DFT results

Within r2SCAN+rVV10, Tl₂SrInCl₅ [#36] is found to have a convex hull distance ΔE_hull of 104 meV atom⁻¹, a crystal binding energy relative to isolated atoms of 3.41 eV per atom, a crystallographic density D_x of 4.24 g cm⁻³ and a formation energy with SOC of -1.609 eV per atom.
Within r2SCAN+rVV10, LaPtSb [F-43m] is found to have a Pugh's ratio B/G of 3.18, a longitudinal sound velocity of 3.77 km/s, a v_t of 1.77 km/s, a Debye velocity of 2.00 km/s, a Θ_D of 200 K and a κ_ph,min of 0.46 W/m·K.
ScIn₅ [#65] was studied in r²SCAN, where its real permittivity ε′ at 633 nm equals -23 and its imaginary part of the relative permittivity at 633 nm equals 28.
Ba₃Mg₂Au₄Ga₂ [#164] was studied in r²SCAN, where its bare plasma frequency ω_pl equals 3.53 eV, its RMS Fermi velocity equals 4.75 ×10⁵ m/s, its figure of merit ρ_0λ equals 22.0 ×10⁻¹⁶ Ω m², its minimum plasma energy ħω_p equals 3.08 eV, its largest principal value of ω_p equals 3.74 eV and its product of resistivity and electron mean free path along the most favourable axis equals 20.7 ×10⁻¹⁶ Ω m².